Simulation summary

Task: estimate the r²SCAN result for high-temperature cubic KClO<sub>4</sub>.
Answer: bulk modulus 18 GPa
When KClO4 (Pnma) is measured, the bulk modulus is 19.3 GPa.

Task: estimate the r²SCAN result for ScPdSn (space group P-62c, #190).
Answer: bulk modulus 114 GPa

Task: estimate the r²SCAN result for ScMnCu<sub>4</sub>In<sub>2</sub> (space group P4/mmm, #123).
Answer: bulk modulus 108 GPa

Task: estimate the r²SCAN result for ScIrAl (space group Pnma, #62).
Answer: bulk modulus 146 GPa

Q: What does r²SCAN give for YCoZn<sub>2</sub> (space group Cmcm, #63)?
A: The bulk modulus is 78 GPa.

Task: estimate the PBEsol result for Ti<sub>3</sub>NbAl<sub>2</sub> (space group P-3m1, #164).
Answer: bulk modulus 133 GPa

Task: estimate the r²SCAN result for VWRh<sub>6</sub> (space group P-6m2, #187).
Answer: bulk modulus 297 GPa

Task: estimate the r²SCAN result for TaNiPtCu (space group I-4m2, #119).
Answer: bulk modulus 241 GPa

Q: What does r²SCAN give for CaYGa<sub>2</sub>Al<sub>2</sub> (space group P-3m1, #164)?
A: The bulk modulus is 60 GPa.

Q: What does r2SCAN+rVV10 give for Hg2PCl2 (space group C2/m)?
A: The bulk modulus is 58 GPa.

Task: estimate the r²SCAN result for La2Fe2In (space group Immm).
Answer: bulk modulus 57 GPa

Q: What does HISS give for In<sub>2</sub>PdNi (space group P4/mmm, #123)?
A: The bulk modulus is 139 GPa.

Q: What does r²SCAN give for TaMoFe<sub>4</sub> (space group P-3m1, #164)?
A: The bulk modulus is 198 GPa.

Q: What does r²SCAN give for ScZrIn<sub>2</sub> (space group P4/mmm, #123)?
A: The bulk modulus is 85 GPa.

Task: estimate the r²SCAN result for Ti2InAl (space group P4/mmm).
Answer: bulk modulus 108 GPa

Task: estimate the r²SCAN result for ZrTaN<sub>2</sub> (space group P4/mmm, #123).
Answer: bulk modulus 305 GPa

Q: What does r²SCAN give for TiRuNiAl (space group F-43m)?
A: The bulk modulus is 202 GPa.

Task: estimate the r2SCAN+rVV10 result for BaYAgTe<sub>3</sub> (space group Cmcm, #63).
Answer: bulk modulus 41 GPa

Q: What does r²SCAN give for Sc<sub>2</sub>Zr<sub>5</sub>O<sub>13</sub> (space group R3, #146)?
A: The bulk modulus is 211 GPa.

Task: estimate the r2SCAN+rVV10 result for WF<sub>4</sub> (space group I4/mmm, #139).
Answer: bulk modulus 62 GPa

Task: estimate the r²SCAN result for Ta<sub>5</sub>Cu<sub>4</sub>Ge<sub>4</sub> (space group I4/m, #87).
Answer: bulk modulus 195 GPa

Task: estimate the HSE06 result for LiMoOsIn (space group F-43m).
Answer: bulk modulus 193 GPa

Q: What does r2SCAN+rVV10 give for PdTeSe3 (space group P-1)?
A: The bulk modulus is 25 GPa.

Q: What does r²SCAN give for CuS<sub>3</sub>O<sub>9</sub> (space group Cc, #9)?
A: The bulk modulus is 36 GPa.

Task: estimate the r²SCAN result for Cr2AlSi3 (space group P4mm).
Answer: bulk modulus 189 GPa

Q: What does HSE06 give for ordered Ba<sub>0.5</sub>Sr<sub>0.5</sub>CuAs (space group P-3m1, #164)?
A: The bulk modulus is 57 GPa.

Q: What does r²SCAN give for Ni<sub>2</sub>As (space group Cmc2<sub>1</sub>, #36)?
A: The bulk modulus is 168 GPa.

Task: estimate the r2SCAN+U result for AgBiNiF6 (space group P-31c).
Answer: bulk modulus 47 GPa

Q: What does SevenNet-0 (machine-learned potential) give for MgTaRu<sub>2</sub> (space group P4/mmm, #123)?
A: The bulk modulus is 112 GPa.

Task: estimate the r²SCAN result for Ba5LaPd4 (space group C2/m).
Answer: bulk modulus 21 GPa

Task: estimate the PBEsol result for SrCaGe<sub>3</sub> (space group Pnma, #62).
Answer: bulk modulus 49 GPa

Task: estimate the r²SCAN result for hexagonal BaTiO<sub>3</sub> (space group P6<sub>3</sub>/mmc, #194).
Answer: bulk modulus 156 GPa
When BaTiO3 (tetragonal, P4mm) is measured, the bulk modulus is 168 GPa (single crystal, 298 K, Reuss value from single-crystal elastic constants).